First-principles data

| Crystal | Symmetry | Functional | Remark | Result |
|---|---|---|---|---|
| Ag1 Cl6 In1 Na1 | P312 | r²SCAN+rVV10 | - | cell volume V (9 atoms) 220.4 Å³ |
| Ga1 La2 Rh2 | Cmce | DFT (PBEsol) | - | cell volume V (Z = 4) 423.7 Å³ |
| Ag1 Ge1 Y1 | P6_3/mmc | hybrid DFT (HSE06) | - | cell volume V 128.1 Å³; number of formula units Z 2 |
| MnO2 | R-3m | r²SCAN+U+rVV10 | - | cell volume V (hexagonal axes, Z = 6) 188.3 Å³ |
| Pt1 S6 Sn1 Ti1 | P-31c | r²SCAN+rVV10 | - | cell volume V (18 atoms) 379.6 Å³ |
| Fe1 O8 P2 Te1 | P-1 | r²SCAN+U | - | cell volume V 338.4 Å³; number of atoms in the cell 24 |
| As2 Hf1 Pt1 Sr1 | I-4m2 | vdW-DF2 | - | cell volume V 249.4 Å³; number of formula units Z 2 |
| HfTiS3Se | Cm | rev-vdW-DF2 | - | cell volume V 254.0 Å³; number of formula units Z 2 |
| Ba2 Ge2 Rh1 Ru1 | P-4m2 | hybrid DFT (HSE06) | doubtful: it relaxed to a cell whose proportions differ from the given one's by over 8% | cell volume V (6 atoms) 175.1 Å³ |
| Bi1 Mg3 Sb1 | P2_1/m | r²SCAN+rVV10 | - | cell volume V 295.8 Å³; number of atoms in the cell 10 |
| P1 Se1 Y1 | Pnma | DFT (r2SCAN) | - | cell volume V 254.3 Å³; number of formula units Z 4 |
| Ni1 Ru2 Ti1 | P4/mmm | MACE-MPA-0 (machine-learned potential) | - | cell volume V (Z = 1) 53.60 Å³ |